| formula | symmetry | functional | result |
|---|---|---|---|
| silver (Ag) | Fm-3m | PBE | unit-cell volume 71.37 Å³; number of atoms in the cell 4 |
| Mg2O6PY | C2 | r2SCAN+rVV10 | unit-cell volume 1625 Å³; number of formula units Z 14 |
| ORuTi2 | Cmcm | r2SCAN | unit-cell volume 197.9 Å³; number of atoms in the cell 16 |
| ordered Zr0.25Ti0.75N | Pmmm | MACE-MPA-0 (machine-learned potential) | unit-cell volume (8 atoms) 82.61 Å³ |
| Bi3Sb5 | Cm | PET-MAD-S 1.6 (machine-learned potential) | unit-cell volume (Z = 2) 539.1 Å³; volume per atom 33.69 Å³ |
| CuSrTi | I4/mmm | r2SCAN | unit-cell volume (36 atoms) 978.8 Å³ |
| ZrS2Br2 | C2/m | r2SCAN+D3(BJ) | unit-cell volume 527.9 Å³; number of atoms in the cell 20; volume per atom 26.39 Å³ |
| Co7Ir | Fmmm | PBEsol | unit-cell volume 352.6 Å³; number of atoms in the cell 32; volume per atom 11.02 Å³ |